triclinic Cs2SnP4O13 (P-1) | r²SCAN | mean Bader charge (Cs): 0.92 e | mean Bader charge (Sn): 2.74 e | mean Bader charge (P): 3.87 e | mean Bader charge (O): -1.54 e
cubic AgIn2 (Fm-3m) | r²SCAN | mean Bader charge (Ag): -0.58 e | mean Bader charge (In): 0.29 e
In3AlTe4 (Pmn21) | r2SCAN+rVV10 | mean Bader charge (In): 0.61 e | mean Bader charge (Al): 1.93 e | mean Bader charge (Te): -0.94 e
Zr2Rh2In (P4/mbm) | r²SCAN | mean Bader charge (Zr): 1.61 e | mean Bader charge (Rh): -1.50 e | mean Bader charge (In): -0.21 e
Pb5V3O12F (P63/m) | r²SCAN | mean Bader charge (Pb): 1.52 e | mean Bader charge (V): 2.22 e | mean Bader charge (O): -1.12 e | mean Bader charge (F): -0.81 e
tetragonal La6PdZn (I4/mmm) | r²SCAN | mean Bader charge (La): 0.48 e | mean Bader charge (Pd): -1.68 e | mean Bader charge (Zn): -1.19 e
trigonal CsHgPaBr6 (P-31c) | r2SCAN+rVV10 | mean Bader charge (Cs): 0.89 e | mean Bader charge (Hg): 0.04 e | mean Bader charge (Pa): 2.41 e | mean Bader charge (Br): -0.56 e
monoclinic Mg5Pt2Ga5 (C2/m) | r²SCAN | mean Bader charge (Mg): 1.56 e | mean Bader charge (Pt): -2.16 e | mean Bader charge (Ga): -0.70 e
YCuGa (Pnma) | r²SCAN | mean Bader charge (Y): 1.66 e | mean Bader charge (Cu): -0.85 e | mean Bader charge (Ga): -0.81 e
Na5Sr3 (P4/mmm) | r²SCAN | mean Bader charge (Sr): -0.21 e
triclinic cesium tetradecahydrononaborate (P-1) | r²SCAN | mean Bader charge (Cs): 0.90 e | mean Bader charge (B): 0.87 e | mean Bader charge (H): -0.62 e
triclinic TlH2I4 (P1) | r2SCAN+rVV10 | mean Bader charge (Tl): 0.69 e | mean Bader charge (H): -0.03 e | mean Bader charge (I): -0.16 e
monoclinic C11H10Br2N4 (C2/c) | r2SCAN+rVV10 | mean Bader charge (C): 0.35 e | mean Bader charge (H): 0.15 e | mean Bader charge (N): -1.31 e | mean Bader charge (Br): -0.08 e
tetragonal Sr2MgPd4P3 (P-4m2) | r²SCAN | mean Bader charge (Sr): 1.39 e | mean Bader charge (Mg): 1.54 e | mean Bader charge (Pd): -0.58 e | mean Bader charge (P): -0.67 e
monoclinic Na3LiZnTeO6 (C2) | r²SCAN | mean Bader charge (Na): 0.87 e | mean Bader charge (Li): 0.90 e | mean Bader charge (Zn): 1.33 e | mean Bader charge (Te): 3.35 e | mean Bader charge (O): -1.36 e
monoclinic Tl2PbThS4 (P2/m) | r2SCAN+rVV10 | mean Bader charge (Tl): 0.61 e | mean Bader charge (Pb): 1.06 e | mean Bader charge (Th): 2.33 e | mean Bader charge (S): -1.15 e